According to r2SCAN+rVV10, germanium ditelluride in #122 has a net magnetic moment of 0.00 μB/formula unit. At the PBEsol level, copper(II) fluoride in #205 (remark: another spin order may be lower) shows a magnetic moment of 1.00 μB/formula unit. According to r2SCAN+rVV10, GeB2Se5 in #20 has a total spin moment of 0.00 μB/formula unit. At the r2SCAN level, HfV2Pd9 in #123 shows a magnetic moment of 0.00 μB/formula unit. At the PBEsol level, CsBF4 in Pnma shows a total magnetic moment of 0.00 μB/formula unit. According to r2SCAN, Gd(TeO3)F in P21/m has a net magnetic moment of 7.00 μB/formula unit. According to r2SCAN+rVV10, KPt4Ge2 in #136 has a total magnetic moment of 0.00 μB/formula unit. At the r2SCAN level, YInGa2 in #123 shows a total spin moment of 0.00 μB per formula unit.